rhombohedral tin(IV) sulfide (SnS2) (space group R-3m), -1.2% uniaxial strain along [1-100] / HSE06+D3 / cell volume per atom: 23.5 Å3/atom
orthorhombic Hf2ZrTiN4 (space group Pmmm) / DFT (r2SCAN) / cell volume per atom: 11.2 Å3/atom
Ba3Ga2Sn4 (space group C2/m) / DFT (r2SCAN) / cell volume per atom: 32.4 Å3/atom
orthorhombic Pt2Sb (space group Aea2) / DFT (r2SCAN) / cell volume per atom: 18.9 Å3/atom
monoclinic K2NaLiPbO4 (space group Cm) / DFT (r2SCAN) / cell volume per atom: 15.1 Å3/atom
Mg2Hf2Ti (space group I4/mmm) / DFT-PBEsol / cell volume per atom: 20.7 Å3/atom
tetragonal TiNbRu6 (space group P4/mmm) / DFT-PBEsol / cell volume per atom: 14.0 Å3/atom
monoclinic Y2CuAgSe4 (space group Pm) / hybrid DFT (HSE06) / cell volume per atom: 24.9 Å3/atom
La2YSn2 (space group P4/mbm) / DFT (r2SCAN) / cell volume per atom: 32.1 Å3/atom
LuPuO4 (space group P4/mmm) / DFT (r2SCAN) / cell volume per atom: 12.2 Å3/atom
hexagonal Lu3InN2 (space group P63/mmc) / PET-OMat-S (machine-learned potential) / cell volume per atom: 17.4 Å3/atom
monoclinic Ba2AgAuSb2 (space group Pc), -0.5% uniaxial strain along [100] / SevenNet-0 (machine-learned potential) / cell volume per atom: 32.7 Å3/atom